First-principles data

r²SCAN gives melt-quenched amorphous W–Al–Hf–Si (45 at.% W, 25 at.% Al, 15 at.% Hf and 15 at.% Si) (remark: a learned potential made the glass; some cells are partly ordered) a harmonic cV at 100 K of 0.117 J g⁻¹ K⁻¹, a harmonic cV at 150 K of 0.151 J g⁻¹ K⁻¹, a harmonic cV at 200 K of 0.170 J g⁻¹ K⁻¹, a harmonic cV at 250 K of 0.181 J g⁻¹ K⁻¹, a harmonic cV at room temperature of 0.188 J g⁻¹ K⁻¹ and a harmonic cV at 400 K of 0.196 J g⁻¹ K⁻¹. r2SCAN+rVV10 gives glassy Si-O-N (N/(N+O) = 0.18) (remark: a learned potential made the glass) a harmonic cV at 500 K of 0.967 J g⁻¹ K⁻¹ and a harmonic cV at 600 K of 1.03 J g⁻¹ K⁻¹. r²SCAN gives melt-quenched amorphous palladium-copper-nickel-phosphorus (40 at.% Pd, 30 at.% Cu, 10 at.% Ni and 20 at.% P) (remark: a learned potential made the glass) a harmonic cV at 100 K of 0.215 J g⁻¹ K⁻¹, a harmonic cV at 150 K of 0.266 J g⁻¹ K⁻¹, a harmonic cV at 200 K of 0.293 J g⁻¹ K⁻¹, a harmonic cV at 250 K of 0.307 J g⁻¹ K⁻¹, a harmonic cV at room temperature of 0.316 J g⁻¹ K⁻¹ and a harmonic cV at 400 K of 0.325 J g⁻¹ K⁻¹. r²SCAN predicts that amorphous Fe60Co20B14Si6 (remark: a learned potential made the glass) has a harmonic cV at 500 K of 0.488 J g⁻¹ K⁻¹ and a harmonic cV at 600 K of 0.496 J g⁻¹ K⁻¹. r²SCAN predicts that melt-quenched amorphous Ti–Ta–Zr–P (46 at.% Ti, 15 at.% Ta, 15 at.% Zr and 24 at.% P) (remark: a learned potential made the glass) has a harmonic cV at 500 K of 0.342 J g⁻¹ K⁻¹ and a harmonic cV at 600 K of 0.346 J g⁻¹ K⁻¹. r²SCAN gives amorphous Co57Cr30B13 (remark: a learned potential made the glass) a harmonic cV at 500 K of 0.470 J g⁻¹ K⁻¹ and a harmonic cV at 600 K of 0.477 J g⁻¹ K⁻¹. r2SCAN+rVV10 gives glassy silicon-carbon (46 at.% Si and 54 at.% C, ρ = 2.598 g/cm³) (remark: a learned potential made the glass; the glass is under strong stress) a harmonic cV at 500 K of 1.04 J g⁻¹ K⁻¹ and a harmonic cV at 600 K of 1.10 J g⁻¹ K⁻¹. r2SCAN+rVV10 gives amorphous Si75Al25 oxynitride with 51% N (remark: a learned potential made the glass) a harmonic cV at 500 K of 0.972 J g⁻¹ K⁻¹ and a harmonic cV at 600 K of 1.04 J g⁻¹ K⁻¹. r²SCAN gives amorphous Fe62Si20Zr10B8 (remark: a learned potential made the glass) a harmonic cV at 100 K of 0.235 J g⁻¹ K⁻¹, a harmonic cV at 150 K of 0.329 J g⁻¹ K⁻¹, a harmonic cV at 200 K of 0.384 J g⁻¹ K⁻¹, a harmonic cV at 250 K of 0.417 J g⁻¹ K⁻¹, a harmonic cV at room temperature of 0.438 J g⁻¹ K⁻¹ and a harmonic cV at 400 K of 0.462 J g⁻¹ K⁻¹. r²SCAN predicts that melt-quenched amorphous Fe–Ni–B–P (54 at.% Fe, 18 at.% Ni, 10 at.% B and 18 at.% P) (remark: a learned potential made the glass) has a harmonic cV at 500 K of 0.500 J g⁻¹ K⁻¹ and a harmonic cV at 600 K of 0.508 J g⁻¹ K⁻¹. r2SCAN+rVV10 gives glassy Zr0.48Al0.31Hf0.21Ox (remark: a learned potential made the glass) a harmonic cV at 100 K of 0.159 J g⁻¹ K⁻¹, a harmonic cV at 150 K of 0.254 J g⁻¹ K⁻¹, a harmonic cV at 200 K of 0.331 J g⁻¹ K⁻¹, a harmonic cV at 250 K of 0.390 J g⁻¹ K⁻¹, a harmonic cV at room temperature of 0.433 J g⁻¹ K⁻¹ and a harmonic cV at 400 K of 0.491 J g⁻¹ K⁻¹. r2SCAN+rVV10 predicts that glassy Ge–Si–As–Te (11 at.% Ge, 11 at.% Si, 30 at.% As and 48 at.% Te) (remark: a learned potential made the glass) has a harmonic cV at 500 K of 0.258 J g⁻¹ K⁻¹ and a harmonic cV at 600 K of 0.259 J g⁻¹ K⁻¹.